First-principles data

With r2SCAN, we obtain for yttrium nickel boride (YNi4B) (space group No. 191) a width of the photon-energy interval showing hyperbolic behaviour of 0.00 eV, a C*ab of 4, a CIE L* of 83, a CIELAB a* of 0.00, a b* of 4 and a smallest principal plasma frequency ħω_p of 2.85 eV. Calculations on intermetallic LiCuAl2 (space group No. 65) with r2SCAN yield a width of the photon-energy interval showing hyperbolic behaviour of 0.00 eV, a C*ab of 2, a CIE L* of 84, a CIELAB a* of 1, a b* of -2 and a smallest principal plasma frequency ħω_p of 2.51 eV. Calculations on intermetallic Sr2Ca2Pd (space group No. 123) with r2SCAN yield a width of the photon-energy interval showing hyperbolic behaviour of 0.00 eV, a C*ab of 15, a CIE L* of 86, a CIELAB a* of -8, a b* of 13 and a smallest principal plasma frequency ħω_p of 3.16 eV. Calculations on IST (space group No. 164) with r2SCAN yield a width of the photon-energy interval showing hyperbolic behaviour of 0.00 eV, a C*ab of 7, a CIE L* of 81, a CIELAB a* of -7, a b* of -1 and a smallest principal plasma frequency ħω_p of 5.58 eV.